Calculated properties

ScZr₂C₂N (P3̄m1) by r2SCAN → volume of the conventional unit cell 76.14 Å³, number of atoms in the cell 6
In₆Mn₂PtO₈ (Fm3̄m) by PBE+U → volume of the conventional unit cell 1100 Å³, number of atoms in the cell 68
Fe₃Co₄Ni₅ (Pmm2) by PET-OMat-S (machine-learned potential) → volume of the conventional unit cell (Z = 1) 131.9 Å³
CoFe₂O₄ (Fd3̄m) by PBE → volume of the conventional unit cell 538.8 Å³, number of atoms in the cell 56